First-principles data

Calculations on Ga2BN2Sb (space group P3m1) with r²SCAN+rVV10 yield a cell volume of 83.54 Å³, a number of formula units Z of 1 and a volume per atom of 13.92 Å³.